AgAsS (No. 29); r2SCAN+D4; computed band gap 0.00 eV
CsRbOsO4 (No. 82); HSE06; computed band gap 2.64 eV
ordered Hf0.6Zr0.4S1.2Te0.8 (No. 8), atomically thin sheet, 1 layer; r2SCAN+D3(BJ); cleavage energy 0.30 J/m2
CuAuSeS3 (P21/m); r2SCAN; energy above hull 47 meV/atom; cohesive energy 3.21 eV/atom; density 5.87 g/cm³; formation energy with spin-orbit coupling -0.100 eV/atom
CaZrN2 (No. 166); r2SCAN; energy of formation -1.77 eV/atom
Y2MgGa2 (No. 127); PBEsol; bulk modulus 68 GPa
Ba2YGaTe5 (No. 36); r2SCAN+rVV10; mean phonon frequency (Ba) 81 cm-1; mean phonon frequency (Y) 129 cm-1; mean phonon frequency (Ga) 148 cm-1; mean phonon frequency (Te) 94 cm-1
Ba2AuPaTe5 (No. 36); r2SCAN+rVV10; nearest neighbours (Au–Te) 2.75 Å; nearest neighbours (Pa–Te) 2.93 Å; nearest neighbours (Ba–Te) 3.35 Å
Ca2RuInN (No. 123); r2SCAN; states at the Fermi level per eV per atom of its element (Ca 3d) 0.15; states at the Fermi level per eV per atom of its element (Ru 4d) 0.44; states at the Fermi level per eV per atom of its element (In 5s) 0.025; states at the Fermi level per eV per atom of its element (In 5p) 0.34; states at the Fermi level per eV per atom of its element (N 2p) 0.10
NiPtSi (No. 62); r2SCAN; states at Fermi level with spin-orbit coupling 0.53 per eV per atom; cohesive energy with spin-orbit coupling 5.36 eV/atom
Y4PdCu2Zn (No. 166); PBEsol; bulk modulus 80 GPa
Ba3Bi2TeO9 (No. 165); HSE06; computed least direct gap 3.26 eV
ordered In0.5Al0.5N (No. 160), -1.6% biaxial strain in the (10-10) plane; r2SCAN; lowest optical phonon at the zone centre (negative if imaginary) 141.4 cm⁻¹; mean lattice thermal conductivity at 300 K 87.85 W/(m K); lattice thermal conductivity across the c axis at 300 K 97.17 W/(m K); lattice thermal conductivity along the c axis at 300 K 69.21 W/(m K); mean lattice thermal conductivity at 300 K with a single isotope of each element 88.89 W/(m K)
AgSb2TeS3 (No. 166); r2SCAN+rVV10; states at Fermi level with spin-orbit coupling 0.35 per eV per atom
Al2SnI6 (No. 146); PBEsol+D3(BJ); hole mass (harmonic mean over directions) 1.057 m_e; shear modulus (Hill average) 9.05 GPa; Young's modulus (Hill average) 23.76 GPa; elastic constant C11 39.03 GPa; elastic constant C12 13.32 GPa; elastic constant C13 13.61 GPa
Hf8C4N (No. 166); r2SCAN; states at Fermi level with spin-orbit coupling 0.35 per eV per atom; cohesive energy with spin-orbit coupling 7.44 eV/atom
CuInZrSe3 (No. 63), N substituting for Se, site 8f at 0 0.37 0.05; r2SCAN with HSE06 band edges; transition level above valence band (0/-1) 0.00 eV; transition level below conduction band (0/-1) 0.79 eV
Fe5Pt (No. 65); r2SCAN; resistivity times mean free path along worst axis 11.4 ×10⁻¹⁶ Ω m²; spin polarisation of current 68 %
Ba6Cd2In (Fmmm); r2SCAN; width of hyperbolic range 0.00 eV; mean interband ε2 from 800 to 2500 nm 23
CaCuScTeSe2 (No. 63); r2SCAN; field gradient Vzz (Ca) -1.34 ×10²¹ V/m²; field gradient's asymmetry (Ca) 0.40; quadrupole coupling size (Ca) 1.33 MHz; highest NQR line (Ca) 0.279 MHz; field gradient Vzz (Cu) 1.93 ×10²¹ V/m²; field gradient's asymmetry (Cu) 0.21
RbW2O6 (No. 227); PBEsol; density 6.67 g/cm³; energy above competing phases 44 meV/atom; states at Fermi level 0.69 per eV per atom
Li3Cl2At (No. 44); r2SCAN; lowest optical phonon at the zone centre (negative if imaginary) 60.25 cm⁻¹; mean electronic relative permittivity 2.904; long-wavelength refractive index (mean over directions) 1.704
Bi2O2S (No. 164); r2SCAN; computed band gap 1.95 eV
Fe15CoP64 (C2); r2SCAN; shear modulus 125 GPa; Young's modulus 290 GPa
Ta4Ru2NiPdSn4 (I-4); PBEsol; volume 18.9 Å³/atom
FeV2Se4 (C2/m); r2SCAN; largest atomic moment 3.49 μB; magnetisation 0.00 T; size of the spin polarisation at Fermi level 0.00 %; lead of parallel spins over the best other order -13 meV per magnetic atom
bilayer with WSi2N4 on top of SnSe2; HSE06 with r2SCAN's spin-orbit shift (remark: unreliable, as it has next to no gap); computed lower sheet's gap 1.45 eV; computed upper sheet's gap 2.73 eV
La6As2SbBi3 (No. 12), at 1.5 GPa; PBEsol; lowest optical phonon at the zone centre (negative if imaginary) 44.38 cm⁻¹
C19H15NO3S (No. 2); r2SCAN+rVV10; field gradient Vzz (N) -3.63 ×10²¹ V/m²; field gradient's asymmetry (N) 0.73; quadrupole coupling size (N) 1.79 MHz; highest NQR line (N) 1.67 MHz; field gradient Vzz (S) -28.7 ×10²¹ V/m²; field gradient's asymmetry (S) 0.59
NiSi2(111) covered by Pt2Ge(10-11); r2SCAN+rVV10; work of separation 3.02 J/m²; shortest distance across 2.32 Å; contact potential 0.460 eV
NiGe2 (No. 12); PBEsol; volume 14.8 Å³/atom
ordered ZnSn0.5Si0.5As2(001) surface (No. 121), outermost layer half a plane of Zn, subsurface 2 As, from the bulk band edges; r2SCAN; surface ionization energy 4.50 eV